compound & symmetry & functional & volume of the conventional unit cell (Z = 4) [Å³] & volume per atom [Å³] \\
\hline
WO$_9$S$_2$ & P2$_1$/c & r2SCAN & 698.9 & 14.56 \\